Computed values

Ti3Rh2Ag [P4/mmm] / r2SCAN / unit cell volume 93.88 Å³ / number of atoms in the cell 6
Y2NiGa3 [P3m1] / r2SCAN / unit cell volume (Z = 1) 117.8 Å³
Ag5NiSn2 [Pmmn] / PBEsol / unit cell volume (16 atoms) 274.5 Å³ / volume per atom 17.16 Å³
SrPd2Si2 [I4/mmm] / PET-OMAD-S (machine-learned potential) / unit cell volume 180.6 Å³ / number of formula units Z 2
BaIrGe2 [R-3m] / optB86b-vdW+U / unit cell volume (hexagonal axes, 12 atoms) 275.9 Å³ / volume per atom 22.99 Å³
HfOS [P4/nmm] / r2SCAN+rVV10 / unit cell volume (Z = 2) 80.28 Å³
BaRu3O9 [P2_1/m] / r2SCAN / unit cell volume (Z = 2) 333.6 Å³
WTe7S16 [R-3m] / HSE06+D3 / unit cell volume (hexagonal axes) 1649 Å³ / number of formula units Z 3 / volume per atom 22.90 Å³